{"compound": "Cd15SnGe8Si8P32 (110) surface", "space_group": "P-4, tetragonal", "method": "r²SCAN", "remark": "may be polar", "E_surf [J m-2]": 0.69}
{"compound": "Rb2KCrOF5", "space_group": "Fmm2, orthorhombic", "method": "r2SCAN+U", "formation energy from the elements [eV/atom]": -2.84}
{"compound": "BaCaMnTe3", "space_group": "Cmcm, orthorhombic", "method": "r2SCAN+rVV10", "energy above the convex hull [meV atom⁻¹]": 10, "E_coh [eV/atom]": 4.10, "D_calc [g/cm³]": 5.11, "formation enthalpy with spin-orbit coupling [eV/atom]": -1.527}
{"compound": "NaP15", "space_group": "P-1, triclinic", "system": "free carriers (electrons)", "method": "HSE06 with spin–orbit coupling", "thermopower at 300 K for a doping level of 1e+18 cm⁻³ [μV K⁻¹]": -560, "thermopower at 300 K for a doping level of 1e+19 cm⁻³ [μV K⁻¹]": -363, "thermopower at 300 K for a doping level of 1e+20 cm⁻³ [μV K⁻¹]": -171, "thermopower at 300 K for a doping level of 1e+21 cm⁻³ [μV K⁻¹]": -48}